Computed values

Ta3W3Li4 (Amm2) by r²SCAN+D3(BJ) (remark: doubtful: the cell and its end members may not have kept one structure) -> energy of mixing from Ta3Li2 and W3Li2 in the I4/mmm structure 42.42 meV/atom